Simulation summary

With r2SCAN, we obtain for rocksalt gadolinium monosulfide an unscreened Drude plasma energy of 5.00 eV, a lowest-energy plasmon of 3.03 eV, a spectral width of the transmission window above the plasmon of 0.68 eV, a −ε′/ε″ (633 nm) of 1.8, an opaque-surface solar absorptance α_sol of 31 % and a light transmittance τv of a 10 nm layer of 64 %.

Calculations on tetragonal Ta2RhAu [P4/mmm] with HSE06 yield a volume of 16.2 Å³/atom.

Calculations on mobile holes (h⁺) in tetragonal Sc2P3N7 [P-42_1m] with r2SCAN with spin–orbit coupling yield a S (900 K, doping 1e+18 cm⁻³) of 792 μV/K, a S (900 K, doping 1e+19 cm⁻³) of 594 μV/K, a S (900 K, doping 1e+20 cm⁻³) of 396 μV/K and a S (900 K, doping 1e+21 cm⁻³) of 206 μV/K.

With PET-OMAD-S (machine-learned potential), we obtain for tetragonal BaMgCu [P4/nmm] (under biaxial strain of -1% in the (001) plane) an E_strained − E_unstrained of 0.812 meV per atom and a mean in-plane normal stress in the tension-positive convention of -0.484 GPa.

Calculations on a SrMoO4 (112) (I4_1/a)/RbHoO2 (10-14) (R-3m) junction with r2SCAN+rVV10 with HSE06 band edges (remark: 4f levels left out) yield a valence band offset (film relative to the substrate) of -1.55 eV and a conduction band offset (film relative to the substrate) of -1.43 eV.

With PET-OMat-S (machine-learned potential), we obtain for orthorhombic AgTlTe [Cmcm] (remark: doubtful: it relaxed to a cell whose proportions differ from the given one's by over 8%) a relative energy vs. the Pnma polymorph of 13.83 meV per atom.

Calculations on the (001) face of monoclinic Hf2CuGe2 [C2/m] (8.6 Å thin film) with LDA (remark: doubtful: it includes the strain energy of another functional's geometry) yield a surface energy per unit area of 2.07 J/m2.

With a dielectric-dependent hybrid with spin–orbit coupling, we obtain for the LaScO3/La0.5Bi0.5GaO3 heterojunction (substrate: KNbO3(001)) a valence band offset (first layer relative to the second layer) of -0.618 eV, a calculated Eg(first layer) of 6.197 eV and a calculated Eg(second layer) of 4.118 eV.

With r2SCAN shifted to the HSE06 gap, we obtain for marcasite-type ruthenium diphosphide [Pnnm] a refractive index n along [100] at λ = 589 nm of 5.03, a refractive index n along [010] at λ = 589 nm of 4.88 and a refractive index along the c axis at 589 nm of 4.22.

With r2SCAN+U+rVV10, we obtain for monoclinic TlMnInBr4 [P2_1/m] an energy above the convex hull of 64 meV per atom, a density of 5.03 g cm⁻³ and a formation energy per atom including spin-orbit coupling of -0.946 eV atom⁻¹.

With r2SCAN, we obtain for cubic Eu2ScSbO6 [Fm-3m] an energy above the convex hull of 84 meV per atom, a cohesive energy per atom of 5.69 eV atom⁻¹, a density of 7.19 g cm⁻³ and a formation energy per atom including spin-orbit coupling of -2.882 eV atom⁻¹.

With r2SCAN+U, we obtain for orthorhombic KUWO6 [Imma] a ⟨q_Bader⟩(K) of 0.93 e, a ⟨q_Bader⟩(U) of 2.90 e, a ⟨q_Bader⟩(W) of 3.28 e and a ⟨q_Bader⟩(O) of -1.18 e.

With r2SCAN with HSE06 band edges, we obtain for oxygen-site nitrogen (NO) in trigonal lithium niobate (at the allowed chemical potentials that minimize its formation energy) a formation energy (charge +3, Fermi level at VBM) of -3.68 eV, a formation energy (charge +2, Fermi level at VBM) of -1.77 eV, a formation energy (charge 0, Fermi level at VBM) of 2.88 eV and a formation energy (charge -1, Fermi level at VBM) of 4.90 eV.

Calculations on rhombohedral SrAl3Ge3 [R-3] with r2SCAN yield a PDOS(EF) of strontium 4d orbitals per eV per atom of Sr of 0.13, a PDOS(EF) of aluminum 3p orbitals per eV per atom of Al of 0.10, a PDOS(EF) of germanium 4s orbitals per eV per atom of Ge of 0.012 and a PDOS(EF) of germanium 4p orbitals per eV per atom of Ge of 0.55.

With r2SCAN+rVV10, we obtain for triclinic C32H28N2S4 [P-1] a formation energy per atom of 0.02 eV atom⁻¹.

With r2SCAN+rVV10, we obtain for a-B0.5Si0.5O1.62N0.09 (remark: a learned potential made the glass) a harmonic lattice specific heat CV at 500 K of 1.07 J/g·K and a harmonic lattice specific heat CV at 600 K of 1.16 J/g·K.